Computed values

RhSeF in C2/m by r2SCAN+rVV10 → unit cell volume 200.4 Å³, number of atoms in the cell 12, volume per atom 16.70 Å³
Ti2FeCoNi2GaAl in Pmm2 by DFT (PBEsol) → unit cell volume 96.80 Å³, number of formula units Z 1
Pb3CdSe4 in R-3m by r2SCAN+rVV10 → unit cell volume (hexagonal axes, 24 atoms) 655.7 Å³
CaZn in Pm-3m by vdW-DF-cx → unit cell volume 45.21 Å³, number of atoms in the cell 2
AlAsO4 in I41/amd by SevenNet-0 (machine-learned potential) → unit cell volume (24 atoms) 242.8 Å³, volume per atom 10.12 Å³
LiBaNbSe4 in I222 by r2SCANh → unit cell volume (Z = 2) 424.8 Å³, volume per atom 30.34 Å³
RbCuPtSe3 in P21/m by r2SCAN+rVV10 → unit cell volume 289.8 Å³, number of formula units Z 2
CsBiF6 in R-3 by r2SCAN meta-GGA → unit cell volume (hexagonal axes) 448.5 Å³, number of formula units Z 3